DFT results

We ran PBEsol on hexagonal Hf4MgN2Te (space group P-6m2) and found that its volume of the conventional unit cell is 134.2 Å³, its number of formula units Z is 1 and its volume per atom is 16.78 Å³.

We ran r2SCAN+rVV10 on triclinic Hf3ZrFe4Cu2 (space group P1) and found that its volume of the conventional unit cell is 149.6 Å³ and its number of atoms in the cell is 10.

We ran rev-vdW-DF2 on tetragonal ZnCu2O3 (space group P4/nmm) and found that its volume of the conventional unit cell is 150.5 Å³ and its number of atoms in the cell is 12.

We ran PBEsol on monoclinic ZrTiSi2 (space group P21/m) and found that its volume of the conventional unit cell is 127.8 Å³ and its number of formula units Z is 2.

We ran r2SCAN+rVV10 on spinel Lu2CdSe4 and found that its volume of the conventional unit cell (Z = 8) is 1521 Å³.

We ran r2SCAN+rVV10 on monoclinic CoRhZrTe6 (space group C2/m) and found that its volume of the conventional unit cell (Z = 4) is 932.0 Å³ and its volume per atom is 25.89 Å³.

We ran TPSS on Zr3In (space group Pm-3n) and found that its volume of the conventional unit cell is 177.1 Å³ and its number of atoms in the cell is 8.

When trigonal TiO2 (space group P3221) is calculated with SevenNet-0 (machine-learned potential), the volume of the conventional unit cell (Z = 3) is 181.2 Å³.

We ran r2SCAN on Ca8Mn3N8 (space group C2/m) and found that its volume of the conventional unit cell is 611.4 Å³ and its number of formula units Z is 2.

When cubic MgCdIn (space group F-43m) is calculated with r2SCAN+D4, the volume of the conventional unit cell is 295.8 Å³, the number of atoms in the cell is 12 and the volume per atom is 24.65 Å³.

We ran PET-MAD-S 1.6 (machine-learned potential) on RuIn3 (space group P42/mnm) and found that its volume of the conventional unit cell is 356.3 Å³ and its number of formula units Z is 4.

We ran r2SCAN on tetragonal Mg3Pt6HgGa2 (space group I4/mmm) and found that its volume of the conventional unit cell is 742.6 Å³ and its number of formula units Z is 4.

When orthorhombic Ca2PbGeTe4 (space group Cmmm) is calculated with r2SCAN+rVV10, the volume of the conventional unit cell is 497.8 Å³ and the number of formula units Z is 2.

We ran r2SCAN on Nb38WO40 (space group P4) and found that its volume of the conventional unit cell (Z = 1) is 978.0 Å³.

We ran PBEsol on K3YCl6 (space group R-3) and found that its volume of the conventional unit cell (hexagonal axes) is 959.5 Å³ and its number of formula units Z is 3.

When ZnSiTe3 (space group R3m) is calculated with rev-vdW-DF2, the volume of the conventional unit cell (hexagonal axes) is 382.2 Å³, the number of formula units Z is 3 and the volume per atom is 25.48 Å³.